Simulation summary

Task: estimate the mBEEF result for ordered Ba0.5Sr0.5PtO3 (space group P3m1, No. 156).
Answer: volume of the unit cell 154.0 Å³, number of atoms in the cell 10 and volume per atom 15.40 Å³

Q: What does PBEsol give for Ge2 O7 Sc2 (space group P4_32_12, No. 96)?
A: The volume of the unit cell (44 atoms) is 505.2 Å³.

Task: estimate the PBEsol+U result for BaTiO3 (space group Amm2) (remark: doubtful).
Answer: volume of the unit cell (10 atoms) 129.6 Å³ and volume per atom 12.96 Å³

Q: What does r²SCAN give for Zn5SeS4 (space group I-4m2)?
A: The volume of the unit cell is 403.4 Å³ and the number of formula units Z is 2.

Q: What does WC give for Nb1 P3 Ta2 (space group Ima2, No. 46)?
A: The volume of the unit cell (24 atoms) is 423.3 Å³ and the volume per atom is 17.64 Å³.

Q: What does PBE give for LiCu3TiS4 (space group P-43m)?
A: The volume of the unit cell is 167.7 Å³ and the number of atoms in the cell is 9.

Task: estimate the PBEsol result for YInAlP3 (space group I4mm).
Answer: volume of the unit cell 236.3 Å³ and number of atoms in the cell 12

Q: What does r²SCAN give for C2 Na2 Pd1 (space group P-3m1, No. 164)?
A: The volume of the unit cell is 89.55 Å³, the number of formula units Z is 1 and the volume per atom is 17.91 Å³.

Task: estimate the r²SCAN result for Ag1 Au2 Cs1 Se2 (space group C2/m, No. 12).
Answer: volume of the unit cell 386.8 Å³ and number of atoms in the cell 12

Q: What does PBEsol give for Hf1 Si1 (space group Cmcm, No. 63)?
A: The volume of the unit cell (Z = 4) is 133.0 Å³.

Task: estimate the r²SCAN result for Cd1 Ge1 In2 N4 (space group Pmn2_1, No. 31).
Answer: volume of the unit cell 229.4 Å³ and number of formula units Z 2

Q: What does PBEsol give for Cr1 Ti5 (space group P4/mmm, No. 123)?
A: The volume of the unit cell (6 atoms) is 93.77 Å³.

Task: estimate the r2SCANh result for O4 Y2 (space group C2/m, No. 12).
Answer: volume of the unit cell (12 atoms) 153.6 Å³ and volume per atom 12.80 Å³

Q: What does MS1 give for Al2 Se4 Zn1 (space group I-42m, No. 121)?
A: The volume of the unit cell is 342.3 Å³, the number of formula units Z is 2 and the volume per atom is 24.45 Å³.

Q: What does PBEsol give for Ir1 La2 Te1 (space group R-3m, No. 166)?
A: The volume of the unit cell (hexagonal axes) is 348.9 Å³ and the number of formula units Z is 3.

Q: What does r²SCAN give for KInMo2O8 (space group P-3m1)?
A: The volume of the unit cell is 213.0 Å³ and the number of formula units Z is 1.

Q: What does r²SCAN give for ordered YSe0.25S0.75 (space group Cmmm, No. 65)?
A: The volume of the unit cell is 349.3 Å³ and the number of atoms in the cell is 16.

Task: estimate the HSE06+D3(BJ) result for W2S3Te (space group Pm).
Answer: volume of the unit cell 111.2 Å³ and number of formula units Z 1

Task: estimate the LDA result for Br2 Cl9 I1 Li12 (space group C2/m, No. 12).
Answer: volume of the unit cell 813.7 Å³ and number of formula units Z 2

Task: estimate the PBEsol result for K2 Nb1 O6 Ta1 (space group Pm, No. 6).
Answer: volume of the unit cell 127.3 Å³, number of formula units Z 1 and volume per atom 12.73 Å³

Q: What does LDA give for Bi3InS6 (space group R3m)?
A: The volume of the unit cell (hexagonal axes, 30 atoms) is 711.9 Å³.

Task: estimate the r²SCAN result for Ce3 Np1 O8 (space group R-3m, No. 166).
Answer: volume of the unit cell (hexagonal axes, Z = 3) 481.3 Å³ and volume per atom 13.37 Å³

Q: What does HSE06 give for Fe1 Ti3 (space group Immm, No. 71)?
A: The volume of the unit cell (8 atoms) is 118.3 Å³ and the volume per atom is 14.78 Å³.

Task: estimate the RPBE result for BaFeSi4O10 (space group P4/ncc).
Answer: volume of the unit cell (Z = 4) 979.8 Å³

Task: estimate the optB86b-vdW result for Ag1 Bi2 O4 Rb1 (space group C2/m, No. 12).
Answer: volume of the unit cell (16 atoms) 325.9 Å³

Q: What does PET-OMATPES (a learned potential that was trained on r2SCAN), at its own relaxed structure and not DFT's give for Ni2TaAl (space group Fm-3m)?
A: The volume of the unit cell (Z = 4) is 209.1 Å³.

Q: What does r²SCAN give for In2 Nb1 Sn3 Th3 (space group P6_3/mcm, No. 193)?
A: The volume of the unit cell is 479.5 Å³, the number of atoms in the cell is 18 and the volume per atom is 26.64 Å³.

Q: What does MACE-MPA-0 (machine-learned potential) give for Al4 In1 N2 P3 (space group Cm, No. 8)?
A: The volume of the unit cell (20 atoms) is 349.5 Å³.

Task: estimate the revM06 result for pyrite-type GeO2.
Answer: volume of the unit cell (Z = 4) 103.5 Å³

Task: estimate the PET-MAD-S 1.6 (machine-learned potential) result for ordered In2Se0.75S0.25 (space group Cm, No. 8).
Answer: volume of the unit cell 633.6 Å³, number of atoms in the cell 24 and volume per atom 26.40 Å³

Q: What does SevenNet-l3i5 (machine-learned potential) give for rutile VO2 (remark: doubtful: it relaxed to a cell whose proportions differ from the given one's by over 8%)?
A: The volume of the unit cell (Z = 2) is 61.85 Å³.

Q: What does PBEsol give for Ni6SnSb (space group P-6m2)?
A: The volume of the unit cell is 99.31 Å³ and the number of formula units Z is 1.